PdAg4Au7 (P-1, #2) was studied in DFT-r2SCAN, where its bulk modulus equals 139 GPa.

Within DFT-r2SCAN, Fe4Ni15As (P4/mmm, #123) is found to have a nearest neighbours (Ni–Ni) of 2.47 Å, a nearest neighbours (Fe–Ni) of 2.48 Å and a nearest neighbours (Ni–As) of 2.49 Å.

Within HSE06+BSE, Li3PSe4 (P-43m) is found to have a binding energy of the lowest direct exciton of 1.353 eV.

Within DFT-r2SCAN, La3ZnIn2 (P-3m1) is found to have a field gradient Vzz (Zn) of 0.49 ×10²¹ V/m², a field gradient's asymmetry (Zn) of 0.00, a quadrupole coupling size (Zn) of 1.44 MHz and a highest NQR line (Zn) of 0.431 MHz.

Within DFT-r2SCAN, Pd5Au2Al (I4/mmm, #139) (remark: metallic, and in good metals electrons carry most of the heat) is found to have a bulk over shear modulus of 4.19, a longitudinal sound speed of 4.23 km/s, a transverse sound speed of 1.80 km/s, a mean sound speed of 2.03 km/s, a Debye temperature of 244 K and a minimum lattice thermal conductivity of 0.71 W/(m K).

Within DFT-HSE06, Rb2Ni3PdF12 (R-3m, #166) is found to have a calculated least direct gap of 1.87 eV.

Ag4CdSi2Te7 (C2, #5) was studied in DFT-r2SCAN, where its energy of formation equals -0.17 eV per atom.

A sulfur-on-silicon antisite defect (S_{Si}) in tetragonal silicon disulfide (at the chemical potential limit most favorable to the defect) was studied in r2SCAN with HSE06 band edges, where its formation energy with Fermi level at valence band top (charge -4) equals 15.99 eV.

Within DFT-r2SCAN, SrPd4Au8 (I4/mmm) is found to have a resistivity times mean free path along worst axis of 18.7 ×10⁻¹⁶ Ω m².

Within rSCAN, HfTaFe2Ga10 (I4/mmm, #139) (remark: doubtful: it includes the strain energy of another functional's geometry) is found to have an energy of formation of -0.16 eV per atom.

amorphous Ge21Te52Se27 was studied in r2SCAN+rVV10 (remark: a learned potential made the glass), where its density equals 5.038 g/cm³, its Young's modulus equals 18.782 GPa, its mean coordination equals 2.500, its mean bond length equals 2.581 Å and its formation energy equals -0.025 eV/atom.

Within r2SCAN with HSE06 band edges, a missing fluorine atom (v_{F}) in BaTiF6 (barium hexafluorotitanate) (R-3m, #166) is found to have an emission width at 300 K (hole capture at charge 0) of 0.69 eV.

orthorhombic AlGaN2(010) [wurtzite (10-10)] contacted by trigonal Sc2C(01-11) was studied in r2SCAN+rVV10 with HSE06 band edges (remark: this method failed a lab check: a barrier's change between two metals on one substrate), where its electron barrier equals 1.60 eV and its hole barrier equals 2.79 eV.

MoW3 (Immm, #71) was studied in DFT-r2SCAN, where its density equals 16.97 g/cm³, its mean distance to the nearest neighbour equals 2.740 Å, its lattice constant a equals 3.165 Å, its lattice constant b equals 4.474 Å, its lattice constant c equals 8.949 Å and its mean distance from Mo to its 8 nearest neighbours equals 2.740 Å.

MgFePd2 (P4/mmm, #123) was studied in DFT-r2SCAN, where its largest spin moment within a sphere equals 3.40 μB.

Y4SnCBi (Cmcm, #63) was studied in DFT-r2SCAN, where its unscreened plasma energy of free electrons equals 2.34 eV, its lowest plasmon equals 14.10 eV, its sunlight absorbed by an opaque piece equals 58 %, its daylight through a 10 nm film equals 33 %, its width of hyperbolic range equals 0.00 eV and its mean interband ε2 from 800 to 2500 nm equals 17.

Within DFT-r2SCAN, the (11-20) surface plane of PbMn2Cl6 (P-31m, #162) (thickness t = 6.4 Å) is found to have a surface electron affinity of 3.50 eV.

Electrons in YPdAs (Pnma) was studied in r2SCAN with spin–orbit coupling (remark: The undoped crystal's own electrons and holes change the coefficient by 10 μV/K or more up to 10¹⁹ per cm³ at 300 K, up to 10²⁰ at 600 K and up to 10²⁰ at 900 K, and the second set's often at heavier doping and lower temperature too. Those values hang on the gap, and on giving electrons and holes the same relaxation time. r2SCAN can close a real gap. HSE06 gives these bands a gap of 0.02 eV), where its Seebeck coefficient at 600 K (doping 1e+18 per cm³) equals -11 μV/K, its Seebeck coefficient at 600 K (doping 1e+19 per cm³) equals -25 μV/K, its Seebeck coefficient at 600 K (doping 1e+20 per cm³) equals -127 μV/K and its Seebeck coefficient at 600 K (doping 1e+21 per cm³) equals -90 μV/K.

Within DFT-r2SCAN, MgAu4In (Cmmm) is found to have a states at the Fermi level per eV per atom of its element (Au 5d) of 0.060, a states at the Fermi level per eV per atom of its element (In 5s) of 0.14 and a states at the Fermi level per eV per atom of its element (In 5p) of 0.34.

Within r2SCAN with spin–orbit coupling, electrons in Rh2Se3 (Pbcn) (remark: The undoped crystal's own electrons and holes change the coefficient by 10 μV/K or more up to 10²⁰ per cm³ at 300 K, up to 10²¹ at 600 K and up to 10²¹ at 900 K, and the second set's often at heavier doping and lower temperature too. Those values hang on the overlap, and on giving electrons and holes the same relaxation time. r2SCAN can close a real gap. HSE06 gives these bands a gap of 0.20 eV) is found to have a Seebeck coefficient at 300 K (doping 1e+18 per cm³) of -15 μV/K, a Seebeck coefficient at 300 K (doping 1e+19 per cm³) of -17 μV/K, a Seebeck coefficient at 300 K (doping 1e+20 per cm³) of -35 μV/K and a Seebeck coefficient at 300 K (doping 1e+21 per cm³) of -56 μV/K.

An aluminum self-interstitial (Al_{i}) in melt-quenched amorphous Al50N50 (mean value for the sites sampled) was studied in DFT-HSE06 (remark: this method missed its lab check in oxides; a learned potential made the glass; only 2 of 6 sites gave a value), where its vertical level above valence band (charge +2 to +1) equals 2.09 eV and its vertical level below conduction band (charge +2 to +1) equals 1.31 eV.

Within DFT-r2SCAN, AcNiC2 (P41, #76) is found to have a density of 8.63 g/cm³, an energy above competing phases of 36 meV/atom, a cohesive energy of 6.05 eV/atom and a states at Fermi level of 0.45 per eV per atom.

Within DFT-r2SCAN, the (100) surface plane of CaAlSiN3 (CASN) (P21, #4) (AlN termination above Ca) is found to have a surface energy of 1.64 J/m².

Rh6Zn5Al (Cmmm) was studied in DFT-r2SCAN, where its unscreened plasma energy of free electrons equals 6.55 eV, its least unscreened plasma energy over polarisations equals 6.41 eV, its lowest plasmon equals 16.20 eV, its plasmonic quality −ε1/ε2 at 633 nm equals 0.04, its sunlight absorbed by an opaque piece equals 37 % and its daylight through a 10 nm film equals 32 %.